Calculated properties

- Zr3ScFe2Pd2 [I4mm, No. 107]: PBEsol density of states within about 0.4 eV of the Fermi level 0.803 states/eV per atom, spin polarisation near the Fermi level 12.77 %, shear modulus (Hill average) 39.21 GPa, Young's modulus (Hill average) 107.8 GPa, highest zone-centre vibration of the computed cell 258.2 cm⁻¹, largest spin moment on one atom 0.916 μB
- SrTiF5 [C2/c, No. 15]: r2SCAN+U energy above hull 31 meV/atom, density 4.12 g/cm³
- Ag2ZnTiS3Te [Cm, No. 8]: r2SCAN+rVV10 calculated smallest direct gap 0.845 eV
- C20H40Ag2N2O6S8 [P-1, No. 2]: r2SCAN+rVV10 nearest neighbours (C–H) 1.09 Å, nearest neighbours (O–N) 1.25 Å, nearest neighbours (C–S) 1.81 Å, nearest neighbours (Ag–S) 2.49 Å
- ScInGaAl [Pmmm, No. 47]: revTPSS density of states within about 0.2 eV of the Fermi level 0.433 states/eV per atom
- MgMnS2 [R3m]: r2SCAN and HSE06 elastic constant (C11) 93.1 GPa, elastic constant (C12) 47.5 GPa, elastic constant (C13) 41.5 GPa, elastic constant (C33) 98.4 GPa, elastic constant (C44) 16.9 GPa, elastic constant (C14) -8.2 GPa
- Mg6NiCrO8 [P4/mmm, No. 123]: r2SCAN+U field gradient Vzz (Ni) -3.97 ×10²¹ V/m², field gradient's asymmetry (Ni) 0.00, quadrupole coupling size (Ni) 15.5 MHz, highest NQR line (Ni) 7.77 MHz, field gradient Vzz (Cr) -9.50 ×10²¹ V/m², field gradient's asymmetry (Cr) 0.00
- Cr4GaTe4Se4 [F-43m, No. 216], using the Mo4GaTe4Se4 cell parameters: PBEsol+DMFT largest lasting moment of a d shell in the paramagnet 0.738 μB, largest instantaneous moment of a d shell 2.150 μB, mass enhancement of the quasiparticles 1.774